Computed values

According to r2SCAN, CoSc₂IO₈ in Cmmm has an energy above hull of 24 meV/atom, a cohesive energy of 5.02 eV/atom, a density of 4.90 g/cm³ and a formation energy with spin-orbit coupling of -1.950 eV/atom. At the r2SCAN level, Na₃Sc₂RuO₆ in C2/m shows an energy above hull of 33 meV/atom, a cohesive energy of 5.39 eV/atom and a density of 4.36 g/cm³. At the r2SCAN level, GdZnPO in R3̄m shows an energy above hull of 0.0 meV/atom, a cohesive energy of 4.98 eV/atom and a density of 6.65 g/cm³. According to r²SCAN+rVV10, RbNa3Ca4Br12 in Im-3 has an energy above hull of 27 meV/atom, a cohesive energy of 3.65 eV/atom and a density of 3.35 g/cm³. According to r²SCAN+rVV10, Tl₂ZnSnBr₆ in R3̄ has an energy above hull of 70 meV/atom, a cohesive energy of 2.76 eV/atom, a density of 5.69 g/cm³ and a formation energy with spin-orbit coupling of -0.843 eV/atom. According to r²SCAN+rVV10, Na₃LiNp₂Te₆ in C2/m has an energy above hull of 46 meV/atom, a cohesive energy of 3.64 eV/atom, a density of 5.88 g/cm³ and a formation energy with spin-orbit coupling of -1.134 eV/atom. At the r²SCAN+U level, La₂Cu₂O₅ in P4₂/m shows an energy above hull of 24 meV/atom and a density of 6.57 g/cm³. At the r²SCAN+rVV10 level, Ra₂SrSe₃ in P3̄m1 shows an energy above hull of 22 meV/atom, a cohesive energy of 4.51 eV/atom, a density of 5.93 g/cm³ and a formation energy with spin-orbit coupling of -2.276 eV/atom. At the r2SCAN level, Rb₂Sn₄O₇ in P1̄ shows an energy above hull of 0.0 meV/atom, a cohesive energy of 4.36 eV/atom, a density of 5.49 g/cm³ and a formation energy with spin-orbit coupling of -1.703 eV/atom. At the r2SCAN level, Bi₃AlO₆ in Cmc2₁ shows an energy above hull of 85 meV/atom, a cohesive energy of 4.46 eV/atom, a density of 8.32 g/cm³ and a formation energy with spin-orbit coupling of -1.570 eV/atom. According to r2SCAN, PZT 50/50 (Pb₂ZrTiO₆) in R3m has an energy above hull of 31 meV/atom, a cohesive energy of 5.92 eV/atom, a density of 7.97 g/cm³ and a formation energy with spin-orbit coupling of -2.550 eV/atom. When Co(ClO4)2 (R-3m) is measured, the density is 2.95 g/cm³. At the r²SCAN+rVV10 level, cobalt(II) perchlorate (Co(ClO₄)₂) in R3̄ shows an energy above hull of 195 meV/atom, a cohesive energy of 2.96 eV/atom and a density of 3.11 g/cm³. According to r²SCAN+rVV10, C₁₀H₈F₃LiN₄O in P1̄ has an energy above hull of 360 meV/atom, a cohesive energy of 4.91 eV/atom and a density of 1.60 g/cm³. At the r²SCAN+rVV10 level, La₂NI₂Cl in C2/m shows an energy above hull of 89 meV/atom, a cohesive energy of 4.98 eV/atom, a density of 5.32 g/cm³ and a formation energy with spin-orbit coupling of -2.060 eV/atom. According to r²SCAN+rVV10, CsTaBr6 in F-43m has an energy above hull of 31 meV/atom, a cohesive energy of 3.59 eV/atom, a density of 4.45 g/cm³ and a formation energy with spin-orbit coupling of -1.337 eV/atom. According to r2SCAN, CsRb2PuF6 in P21/c has an energy above hull of 33 meV/atom, a cohesive energy of 4.46 eV/atom, a density of 4.75 g/cm³ and a formation energy with spin-orbit coupling of -3.381 eV/atom. According to r²SCAN+rVV10, IrH₇F₁₂ in C2/m has an energy above hull of 6 meV/atom, a cohesive energy of 3.39 eV/atom, a density of 3.63 g/cm³ and a formation energy with spin-orbit coupling of -1.665 eV/atom. At the r²SCAN+rVV10 level, Ba₂FeSbSe₅ in Pnma shows an energy above hull of 0.0 meV/atom, a cohesive energy of 4.18 eV/atom, a density of 5.30 g/cm³ and a formation energy with spin-orbit coupling of -1.322 eV/atom. At the r²SCAN+rVV10 level, C₅H₂N₄ in Pca2₁ shows an energy above hull of 398 meV/atom, a cohesive energy of 5.39 eV/atom and a density of 1.52 g/cm³. According to r2SCAN, perovskite strontium hafnium sulfide in Pnma has an energy above hull of 0.0 meV/atom, a cohesive energy of 5.50 eV/atom, a density of 5.28 g/cm³ and a formation energy with spin-orbit coupling of -2.096 eV/atom. According to r2SCAN, Rb₂LiAgF₆ in Fm3̄m has an energy above hull of 0.0 meV/atom, a cohesive energy of 3.50 eV/atom and a density of 4.58 g/cm³. At the r²SCAN+rVV10 level, Fr₃H₂F in Immm shows an energy above hull of 3 meV/atom, a density of 6.18 g/cm³ and a formation energy with spin-orbit coupling of -1.096 eV/atom. According to r2SCAN, Na₃PO₃S in R3c has an energy above hull of 0.0 meV/atom, a cohesive energy of 4.33 eV/atom and a density of 2.51 g/cm³. According to r²SCAN+rVV10, Tl₂PdICl₃ in Amm2 has an energy above hull of 37 meV/atom, a cohesive energy of 2.96 eV/atom, a density of 5.64 g/cm³ and a formation energy with spin-orbit coupling of -0.833 eV/atom.